Computed values

Ni$_3$(SeO$_3$)$_3$·H$_2$O [P$\bar{1}$, #2] | r2SCAN+U | avg. Bader vol. (Ni): 9.2 Å³ | avg. Bader vol. (H): 1.5 Å³ | avg. Bader vol. (Se): 17.2 Å³ | avg. Bader vol. (O): 13.8 Å³
In0.375Al0.3125Ga0.3125As/Al0.9375Ga0.0625As on GaP0.5625Sb0.4375(001) | HSE06 + SOC | band offset CBM(Al$_{0.9375}$Ga$_{0.0625}$As) − CBM(In$_{0.375}$Al$_{0.3125}$Ga$_{0.3125}$As): 0.209 eV | band offset VBM(In$_{0.375}$Al$_{0.3125}$Ga$_{0.3125}$As) − VBM(Al$_{0.9375}$Ga$_{0.0625}$As): 0.381 eV | theoretical energy gap of In$_{0.375}$Al$_{0.3125}$Ga$_{0.3125}$As: 1.298 eV | theoretical energy gap of Al$_{0.9375}$Ga$_{0.0625}$As: 1.888 eV
3C-silicon carbide, antimony–vacancy pair moving on the silicon sublattice, net charge 0, unpaired electrons: 1 | RPA+ on r2SCAN's orbitals (remark: The program warned of lost_moment; this method missed its lab check) | migration energy barrier for 3D percolation: 5.12 eV
AlP3O9 [Cc] | r2SCAN | elastic constant C$_{44}$: 56.3 GPa | elastic constant C$_{55}$: 71.6 GPa | elastic constant C$_{66}$: 83.1 GPa | elastic constant C$_{15}$: -19.0 GPa | elastic constant C$_{25}$: -4.2 GPa | elastic constant C$_{35}$: 0.9 GPa
C$_7$H$_4$CoO$_2$S [C2/c, #15] | r2SCAN+rVV10 | largest sphere-integrated spin magnetic moment: 2.31 Bohr magnetons | E(best non-AM order) − E(best AM order): -1.5 meV per magnetic atom
MnS$_4$Se$_2$Ta$_2$ [Cc, #9] | r2SCAN+rVV10 | theoretical density: 6.52 g/cm^3
LiNSn [P6$_3$mc, #186] | HSE06+D3 | volume per atom: 14.0 A^3/atom
Pd$_3$W [I4/mmm, #139], at a pressure of 5 GPa | EAM (force field) | lowest optical phonon frequency at Γ (imaginary shown as negative): 121.4 cm-1
CeK$_3$La$_3$Se$_8$ [R$\bar{3}$m, #166] | r2SCAN+rVV10 | volume per atom: 33.5 A^3/atom
Ca11Ga7 [Fm-3m] | r2SCAN | Ca 3d partial density of states at the Fermi level per eV per Ca atom: 0.30 | Ga 4s partial density of states at the Fermi level per eV per Ga atom: 0.019 | Ga 4p partial density of states at the Fermi level per eV per Ga atom: 0.64
FeNi(101) [P4/mmm] on a KO(110) [Cmce] substrate | r2SCAN+rVV10 (remark: this method failed a lab check: work of separation) | work of interfacial separation: 2.13 J m-2
KNdP$_4$O$_{12}$ (potassium neodymium tetraphosphate) [P2$_1$, #4] | r2SCAN | 2p-projected electron count per O site in the occupied bands: 5.0 | centroid of the occupied O 2p PDOS (E$_{VBM}$ = 0): -2.78 eV
Cd$_4$MgO$_5$ [I$\bar{4}$, #82] | PBEsol | lowest optical phonon frequency at Γ (imaginary shown as negative): 77.21 cm-1 | average κ$_L$ at room temperature: 7.461 W/m·K | κ$_L$ (⊥ c, 300 K): 7.733 W/m·K | direction-averaged lattice contribution to the thermal conductivity at room temperature with every element isotopically pure: 7.624 W/m·K
Ge$_5$La$_2$ [Cmmm, #65] | r2SCAN | volume per atom: 23.7 A^3/atom
NbP(001) [I4$_1$md] on Ga$_2$AsP(100) [P$\bar{4}$m2] [zincblende (110)] | r2SCAN+rVV10 with HSE06 band edges (remark: this method failed a lab check: a barrier's change between two metals on one substrate) | n-type Schottky barrier height: 1.28 eV | p-type Schottky barrier height: 0.476 eV
C$_{30}$H$_{28}$N$_4$ [P$\bar{1}$, #2] | r2SCAN + SOC | energy separation of the spin-split valence bands: 0.00 meV | VB spin-splitting coefficient α: 0.00 eV Å | spin splitting of the conduction band: 0.00 meV | conduction band spin splitting parameter α$_c$: 0.00 eV Å
GeNi$_2$Ru$_2$Si [P4mm, #99], at the lattice parameters of Pt$_2$Ni$_2$GeSi | PBEsol | total magnetic moment per atom: 0.27 μB per atom
Sc$_2$(CN$_2$)$_3$ (scandium carbodiimide) [R$\bar{3}$c, #167], temperature: 300 K | r2SCAN | size of cubic forces relative to harmonic forces in per cent for classical thermal motion: 15
Ca2MgO3 [Immm], holes | r2SCAN + SOC | S at carrier concentration 1e+18 cm⁻³ and T = 600 K: 741 uV/K | S at carrier concentration 1e+19 cm⁻³ and T = 600 K: 543 uV/K | S at carrier concentration 1e+20 cm⁻³ and T = 600 K: 349 uV/K | S at carrier concentration 1e+21 cm⁻³ and T = 600 K: 177 uV/K
Cr$_8$GaIn [P4/m, #83], [110]–[001] shear strain: +3% | PET-OMat-S (machine-learned potential) | strain energy per atom: 3.129 meV per atom | τ: 2.656 GPa
Al$_2$V$_5$ [C2/m, #12] | r2SCAN | elastic constant C$_{44}$: 113 GPa | elastic constant C$_{55}$: 78.9 GPa | elastic constant C$_{66}$: 110 GPa | elastic constant C$_{15}$: 4.5 GPa | elastic constant C$_{25}$: 6.5 GPa | elastic constant C$_{35}$: -9.0 GPa
O$_9$SrV$_3$(010) surface [C222$_1$, #20], outermost layer 2 O, subsurface 2 V, from the bulk band edges | HSE06 | surface ionization potential (IP): 8.81 eV
Cl$_2$Se$_3$Zn$_4$ [I$\bar{4}$m2, #119] | r2SCAN+rVV10 | theoretical density: 4.59 g/cm^3 | decomposition energy (negative if stable): 17 meV per atom | cohesive energy of the solid: 2.95 eV per atom
VMoNbS6 [Cm], -2% biaxial strain in the (001) plane | r2SCAN+D3(BJ) | lowest optical phonon frequency at Γ (imaginary shown as negative): 126.2 cm-1